When Rb2HfF4Cl2 in C2/m is calculated with hybrid DFT (HSE06), the enthalpy of formation is -3.09 eV atom⁻¹.

When Rb2La2CeO6 in C2/m is calculated with DFT (r2SCAN), the enthalpy of formation is -3.03 eV atom⁻¹.

We ran DFT-PBEsol on SnPd2Cu in Fm-3m and found that its enthalpy of formation is -0.42 eV atom⁻¹.

We ran DFT (r2SCAN) on YRh2In2 in P21/m and found that its enthalpy of formation is -0.63 eV atom⁻¹.

When MgZnMo2O8 in P2 is calculated with DFT (r2SCAN), the enthalpy of formation is -2.28 eV atom⁻¹.

When AuAl in P21/m is calculated with r2SCAN-L (remark: doubtful: it includes the strain energy of another functional's geometry), the enthalpy of formation is -0.33 eV atom⁻¹. When AuAl (phase not stated) is measured, the formation enthalpy is -77.4 kJ/mol (assumed ordered).

When LiAl2O2N in Pmc21 is calculated with r2SCAN+rVV10, the enthalpy of formation is -2.54 eV atom⁻¹.

We ran MACE-MPA-0 (machine-learned potential) on Ag3InP2O8 in C2/m and found that its enthalpy of formation is -1.62 eV atom⁻¹.